{"formula": "MnCrO3 (manganese chromium oxide)", "sg": "Pna21, no. 33", "xc": "r2SCAN+U", "max. atomic moment [μ_B]": 3.46}
{"formula": "tungsten triselenide", "sg": "P4/nmm, no. 129", "xc": "HSE06 hybrid DFT", "computed energy gap [eV]": 0.0}
{"formula": "GeSSe", "sg": "P3m1, no. 156", "case": "-1.5% axial strain in the [0001] direction", "xc": "PBE+D3(BJ)", "Hill shear modulus [GPa]": 22.52, "E_VRH [GPa]": 57.37, "elastic stiffness c11 [GPa]": 125.8, "elastic stiffness c12 [GPa]": 42.23, "elastic stiffness c13 [GPa]": 22.37, "elastic stiffness c33 [GPa]": 35.50}
{"formula": "K4H2Se", "sg": "R-3m, no. 166", "xc": "r2SCAN+rVV10", "V/N [Å³ per atom]": 33}